Calculated properties

r2SCAN meta-GGA gives KPO3NH3 (P21/c) a constant-volume heat capacity at 50 K of 25.2 J/(mol K), a constant-volume heat capacity at 100 K of 55.8 J/(mol K), a constant-volume heat capacity at 200 K of 91.8 J/(mol K), a constant-volume heat capacity at 298 K of 115.2 J/(mol K), a constant-volume heat capacity at 600 K of 158.4 J/(mol K) and a constant-volume heat capacity at 1000 K of 186.3 J/(mol K). r2SCAN+U, quasi-harmonic to first order, at constant pressure, with the electrons' part, if any predicts that CaMn4O5 (R-3m, rhombohedral) has an isobaric heat capacity Cp at room temperature from r2SCAN with a Hubbard U correction of 219 J/(mol K). r2SCAN meta-GGA gives Ba2AgGa4Ge3 (P-4m2, tetragonal) an E_above_hull of 76 meV atom⁻¹, a cohesive energy E_c of 3.39 eV/atom, a density of states at the Fermi energy of 0.37 per eV per atom, a bare electronic specific heat coefficient γ of 8.7 mJ/(mol K²) and a ρ of 6.35 g cm⁻³. r2SCAN meta-GGA gives B4AsP3 (P-43m, cubic) a directionally averaged linear coefficient of thermal expansion (CTE) at room temperature of 3.240 ppm/K, a mode-averaged Grüneisen parameter at room temperature of 0.766, a heat capacity at room temperature under constant pressure of 121.36 J/(mol K) and an entropy (298.15 K) of 87.20 J/(mol K). PBEsol+DMFT predicts that Hf2Ir2Co2InSi (P-4m2) has a Sommerfeld constant of 22.744 mJ/(mol K²). r2SCAN meta-GGA predicts that Zn7P10 (Fdd2, orthorhombic) has a S_vib(50 K) of 49 J/(mol K), a S_vib(100 K) of 155 J/(mol K), a S_vib(200 K) of 342 J/(mol K), a S_vib(298 K) of 483 J/(mol K), a S_vib(600 K) of 758 J/(mol K) and a S_vib(1000 K) of 971 J/(mol K). r2SCAN meta-GGA predicts that Y5Ni2Te (I4/mcm, tetragonal) has an E_above_hull of 22 meV atom⁻¹, a cohesive energy E_c of 4.60 eV/atom, a density of states at the Fermi energy of 0.77 per eV per atom, a bare electronic specific heat coefficient γ of 14.48 mJ/(mol K²), a ρ of 5.84 g cm⁻³ and a formation enthalpy with spin-orbit coupling of -0.578 eV/atom. r2SCAN, quasi-harmonic to first order, at constant pressure, with the electrons' part, if any gives alpha-zinc pyrovanadate (Zn2V2O7) (C2/c, monoclinic) a constant-pressure heat capacity C_p at room temperature computed with the r2SCAN functional of 205 J/(mol K). r2SCAN meta-GGA gives HfZrCu4Al2 (P-6m2, hexagonal) an E_above_hull of 10 meV atom⁻¹, a cohesive energy E_c of 4.73 eV/atom, a density of states at the Fermi energy of 0.33 per eV per atom, a bare electronic specific heat coefficient γ of 6.24 mJ/(mol K²), a ρ of 7.94 g cm⁻³ and a formation enthalpy with spin-orbit coupling of -0.378 eV/atom. r2SCAN meta-GGA predicts that LaOsGe3 (I4mm, tetragonal) has an E_above_hull of 0.0 meV atom⁻¹, a cohesive energy E_c of 5.30 eV/atom, a density of states at the Fermi energy of 0.38 per eV per atom, a bare electronic specific heat coefficient γ of 4.55 mJ/(mol K²), a ρ of 9.01 g cm⁻³ and a formation enthalpy with spin-orbit coupling of -0.551 eV/atom. r2SCAN+rVV10 predicts that amorphous Si56Ge44 oxide (remark: a learned potential made the glass; the cells have voids) has a vibrational entropy at 300 K of 1.98 k_B per atom and a ZPE of 93.6 meV atom⁻¹. r2SCAN meta-GGA predicts that TaPt5Cu2 (I4/mmm, tetragonal) has an E_above_hull of 7 meV atom⁻¹, a cohesive energy E_c of 6.00 eV/atom, a density of states at the Fermi energy of 0.35 per eV per atom, a bare electronic specific heat coefficient γ of 6.64 mJ/(mol K²), a ρ of 18.33 g cm⁻³ and a formation enthalpy with spin-orbit coupling of -0.466 eV/atom. r2SCAN meta-GGA predicts that Ba3Zn3Si2 (Cmcm) has an E_above_hull of 62 meV atom⁻¹, a cohesive energy E_c of 2.83 eV/atom, a density of states at the Fermi energy of 0.52 per eV per atom, a bare electronic specific heat coefficient γ of 9.84 mJ/(mol K²) and a ρ of 4.78 g cm⁻³. r2SCAN meta-GGA predicts that CaRh2 (Fd-3m, cubic) has an E_above_hull of 7 meV atom⁻¹, a cohesive energy E_c of 4.76 eV/atom, a density of states at the Fermi energy of 1.13 per eV per atom, a bare electronic specific heat coefficient γ of 8.01 mJ/(mol K²) and a ρ of 7.74 g cm⁻³. r2SCAN meta-GGA predicts that WMnRuGa (F-43m) has an E_above_hull of 166 meV atom⁻¹, a cohesive energy E_c of 5.17 eV/atom, a density of states at the Fermi energy of 0.13 per eV per atom, a bare electronic specific heat coefficient γ of 1.24 mJ/(mol K²), a ρ of 12.69 g cm⁻³ and a formation enthalpy with spin-orbit coupling of -0.076 eV/atom. r2SCAN meta-GGA gives Sc2RhPd5 (Pbam, orthorhombic) an E_above_hull of 37 meV atom⁻¹, a cohesive energy E_c of 5.04 eV/atom, a density of states at the Fermi energy of 0.80 per eV per atom, a bare electronic specific heat coefficient γ of 15.12 mJ/(mol K²) and a ρ of 9.68 g cm⁻³. DFT (PBEsol) predicts that MgGa2PbN4 (I-42m) has a min. optical phonon freq. at Γ (imag. as negative) of 134.0 cm-1, a directionally averaged linear coefficient of thermal expansion (CTE) at room temperature of 4.356 ppm/K, a mode-averaged Grüneisen parameter at room temperature of 0.793, a heat capacity at room temperature under constant pressure of 149.68 J/(mol K) and an entropy (298.15 K) of 151.36 J/(mol K). PBEsol+DMFT predicts that Y4Ru3In (P4/mmm, tetragonal) has a Sommerfeld constant of 11.232 mJ/(mol K²). PBEsol+DMFT gives Hf2Ir2Co2GaAl (P-4m2, tetragonal) (-2.4% biaxial strain in the (001) plane, other dimensions held) a Sommerfeld constant of 33.240 mJ/(mol K²). r2SCAN+U gives t-lithium iron(III) oxide (LiFeO2) (Pna2_1, orthorhombic) a constant-volume heat capacity at 50 K of 7.6 J/(mol K), a constant-volume heat capacity at 100 K of 24.4 J/(mol K), a constant-volume heat capacity at 200 K of 55.6 J/(mol K), a constant-volume heat capacity at 298 K of 73.6 J/(mol K), a constant-volume heat capacity at 600 K of 91.6 J/(mol K) and a constant-volume heat capacity at 1000 K of 96.8 J/(mol K). As measured, LiFeO2 (phase not stated) has a heat capacity of 82.64 J/(mol K) (296.01 K). r2SCAN meta-GGA gives Sr3LaRhO6 (R-3c) a constant-volume heat capacity at 50 K of 45 J/(mol K), a constant-volume heat capacity at 100 K of 116 J/(mol K), a constant-volume heat capacity at 200 K of 198 J/(mol K), a constant-volume heat capacity at 298 K of 233 J/(mol K), a constant-volume heat capacity at 600 K of 263 J/(mol K) and a constant-volume heat capacity at 1000 K of 270 J/(mol K). r2SCAN+rVV10 predicts that AlOCl (Pca21) has a S_vib(50 K) of 7.8 J/(mol K), a S_vib(100 K) of 21.9 J/(mol K), a S_vib(200 K) of 45.9 J/(mol K), a S_vib(298 K) of 65.4 J/(mol K), a S_vib(600 K) of 109.2 J/(mol K) and a S_vib(1000 K) of 145.2 J/(mol K). As measured, AlOCl (phase not stated) has a standard entropy of 13 cal/(mol K) (298 K). r2SCAN meta-GGA predicts that MnFePt3 (C2/c) has an E_above_hull of 54 meV atom⁻¹, a cohesive energy E_c of 5.43 eV/atom, a density of states at the Fermi energy of 0.52 per eV per atom, a bare electronic specific heat coefficient γ of 6.10 mJ/(mol K²), a ρ of 15.83 g cm⁻³ and a formation enthalpy with spin-orbit coupling of -0.422 eV/atom. PBEsol+DMFT predicts that manganese tetraboride (MnB4) (Pnnm, orthorhombic) (+3% biaxial strain in the (100) plane, other dimensions held) has a Sommerfeld constant of 12.905 mJ/(mol K²).